First-principles data

When the Ag-In-Ga compound Ag₄In₅Ga₂ (P-1) is calculated with DFT-r2SCAN, the energy above hull is 74 meV/atom, the cohesive energy is 2.63 eV/atom, the states at Fermi level is 0.34 per eV per atom, the unenhanced Sommerfeld coefficient is 8.9 mJ/(mol K²) and the density is 8.20 g/cm³. We ran DFT-r2SCAN on SrMgAu2Ga2 (P-3m1) and found that its energy above hull is 0.0 meV/atom, its cohesive energy is 3.32 eV/atom, its states at Fermi level is 0.30 per eV per atom, its unenhanced Sommerfeld coefficient is 4.26 mJ/(mol K²), its density is 8.34 g/cm³ and its formation energy with spin-orbit coupling is -0.660 eV/atom. We ran DFT-r2SCAN on MgCu₄Ge₂ (magnesium copper germanide) (R-3m) and found that its energy above hull is 90 meV/atom, its cohesive energy is 3.58 eV/atom, its states at Fermi level is 0.31 per eV per atom, its unenhanced Sommerfeld coefficient is 5.11 mJ/(mol K²) and its density is 6.86 g/cm³. We ran DFT-r2SCAN on CuAl2AsSe2 (I-4m2) and found that its isochoric heat capacity (50 K) is 40.2 J/(mol K), its isochoric heat capacity (100 K) is 82.2 J/(mol K), its isochoric heat capacity (200 K) is 121.8 J/(mol K), its isochoric heat capacity (298 K) is 135.6 J/(mol K), its isochoric heat capacity (600 K) is 145.8 J/(mol K) and its isochoric heat capacity (1000 K) is 148.2 J/(mol K). We ran DFT-r2SCAN on DyPt2Ge2 (I4/mmm) (remark: 4f levels left out) and found that its energy above hull is 89 meV/atom, its states at Fermi level is 0.47 per eV per atom, its unenhanced Sommerfeld coefficient is 5.60 mJ/(mol K²), its density is 12.58 g/cm³ and its formation energy with spin-orbit coupling is -0.836 eV/atom. When ScVP (scandium vanadium phosphide) (Pnma) is calculated with DFT-r2SCAN, the energy above hull is 8 meV/atom, the cohesive energy is 5.20 eV/atom, the states at Fermi level is 0.51 per eV per atom, the unenhanced Sommerfeld coefficient is 3.60 mJ/(mol K²) and the density is 4.62 g/cm³. We ran r²SCAN+rVV10 on BaLa₃Se₄ (barium lanthanum selenide) (P6₃/mmc) and found that its energy above hull is 25 meV/atom, its cohesive energy is 5.49 eV/atom, its states at Fermi level is 0.54 per eV per atom, its unenhanced Sommerfeld coefficient is 10.16 mJ/(mol K²) and its density is 6.08 g/cm³. When Ca2MnTa2O8 (C2/c) is calculated with r²SCAN+U, the vibrational entropy (50 K) is 22 J/(mol K), the vibrational entropy (100 K) is 73 J/(mol K), the vibrational entropy (200 K) is 181 J/(mol K), the vibrational entropy (298 K) is 272 J/(mol K), the vibrational entropy (600 K) is 468 J/(mol K) and the vibrational entropy (1000 K) is 625 J/(mol K). We ran DFT-r2SCAN on YRuSi (yttrium ruthenium silicide) (Pnma) and found that its isochoric heat capacity (50 K) is 16.5 J/(mol K), its isochoric heat capacity (100 K) is 42.0 J/(mol K), its isochoric heat capacity (200 K) is 62.4 J/(mol K), its isochoric heat capacity (298 K) is 68.7 J/(mol K), its isochoric heat capacity (600 K) is 73.2 J/(mol K) and its isochoric heat capacity (1000 K) is 74.1 J/(mol K). When the Mo-Ni-Ir compound Mo₅NiIr₄ (P4/mmm) is calculated with DFT-r2SCAN, the energy above hull is 55 meV/atom, the cohesive energy is 6.35 eV/atom, the states at Fermi level is 0.62 per eV per atom, the unenhanced Sommerfeld coefficient is 14.6 mJ/(mol K²), the density is 15.05 g/cm³ and the formation energy with spin-orbit coupling is -0.224 eV/atom. We ran PET-OMAD-S (machine-learned potential) on Al₂SiSe (I-42d) and found that its lowest optical phonon at the zone centre (negative if imaginary) is 88.73 cm⁻¹, its mean linear thermal expansion coefficient at 300 K is 4.896 10⁻⁶/K, its mean Grüneisen parameter at 300 K is 0.582, its heat capacity at constant pressure at 300 K is 87.28 J/(mol K) and its entropy at 298.15 K is 109.32 J/(mol K). We ran DFT-r2SCAN on the Y-Pd compound Y₃Pd (Pnma) and found that its vibrational entropy (50 K) is 26.8 J/(mol K), its vibrational entropy (100 K) is 72.8 J/(mol K), its vibrational entropy (200 K) is 134.4 J/(mol K), its vibrational entropy (298 K) is 172.8 J/(mol K), its vibrational entropy (600 K) is 241.6 J/(mol K) and its vibrational entropy (1000 K) is 292.4 J/(mol K). When the Ca-Zn compound Ca₃Zn₄ (Cmcm) is calculated with DFT-r2SCAN, the energy above hull is 5 meV/atom, the cohesive energy is 2.01 eV/atom, the states at Fermi level is 0.57 per eV per atom, the unenhanced Sommerfeld coefficient is 9.38 mJ/(mol K²) and the density is 3.85 g/cm³. When the Co-Ni-Al-Sn compound Co₂Ni₂AlSn (Pmc2₁) is calculated with PBEsol+DMFT, the electronic heat capacity coefficient γ is 32.016 mJ/(mol K²). We ran PBEsol+DMFT on the Mo-Pd compound MoPd₃ (I4/mmm) and found that its electronic heat capacity coefficient γ is 9.536 mJ/(mol K²). When ordered Mo₂BSn₀.₅Ge₀.₅ (P-6m2) is calculated with PBEsol+DMFT, the electronic heat capacity coefficient γ is 4.720 mJ/(mol K²). When Co (Fm-3m) is calculated with PBEsol+DMFT, the electronic heat capacity coefficient γ is 10.70 mJ/(mol K²). Experiment gives Co (P63/mmc) a Sommerfeld coefficient of 4.73 mJ/(mol K²) (low-temperature specific heat). When gamma AlTi is calculated with PBEsol+DMFT, the electronic heat capacity coefficient γ is 5.842 mJ/(mol K²). When ordered V₃W₁.₅Mo₀.₅ (P2₁/m) is calculated with DFT-r2SCAN, the energy above hull is 6 meV/atom, the cohesive energy is 5.83 eV/atom, the states at Fermi level is 0.87 per eV per atom, the unenhanced Sommerfeld coefficient is 10.25 mJ/(mol K²), the density is 11.12 g/cm³ and the formation energy with spin-orbit coupling is -0.069 eV/atom. When ScPtSi (scandium platinum silicide) (Pnma) is calculated with DFT-r2SCAN, the specific heat at 300 K is 0.261 J/(g K) and the electrons part of heat capacity is 0.9 J/(mol K). When Hf₄AlGe (hafnium aluminum germanide) (I422) is calculated with DFT-r2SCAN, the energy above hull is 0.0 meV/atom, the cohesive energy is 6.03 eV/atom, the states at Fermi level is 0.58 per eV per atom, the unenhanced Sommerfeld coefficient is 8.16 mJ/(mol K²), the density is 11.46 g/cm³ and the formation energy with spin-orbit coupling is -0.543 eV/atom. We ran DFT-r2SCAN on LaAgAs (lanthanum silver arsenide) (P6₃/mmc) and found that its energy above hull is 305 meV/atom, its cohesive energy is 4.14 eV/atom, its states at Fermi level is 0.81 per eV per atom, its unenhanced Sommerfeld coefficient is 5.73 mJ/(mol K²) and its density is 7.44 g/cm³. When the Fe-Mn-Ni compound Fe₃Mn₂Ni (C2/m) (external pressure of 9 GPa) is calculated with PBEsol+DMFT, the electronic heat capacity coefficient γ is 24.138 mJ/(mol K²). We ran DFT-r2SCAN on Rh₄Pt₂Sn₂B (rhodium platinum tin boride) (I4/mmm) and found that its energy above hull is 0.0 meV/atom, its cohesive energy is 5.53 eV/atom, its states at Fermi level is 0.60 per eV per atom, its unenhanced Sommerfeld coefficient is 12.69 mJ/(mol K²), its density is 13.18 g/cm³ and its formation energy with spin-orbit coupling is -0.419 eV/atom.